Calculated properties

| Crystal | Symmetry | Theory | Result |
|---|---|---|---|
| cubic lithium yttrium bromide | Fm-3m | DFT (PBEsol) | unit cell volume (40 atoms) 1210 Å³; volume per atom 30.24 Å³ |
| cubic Ba$_{2}$TiSnO$_{6}$ | Fm-3m | DFT-LDA | conventional cell volume (40 atoms) 517.1 Å³; volume per atom 12.93 Å³ |
| SrCaO4 | C2 | vdW-DF2 | volume of the unit cell 178.6 Å³; number of atoms in the cell 12 |
| orthorhombic Sr$_{2}$Cu$_{3}$AgTe$_{4}$ | C222 | HSE06 hybrid DFT | unit cell volume 512.2 Å³; number of atoms in the cell 20 |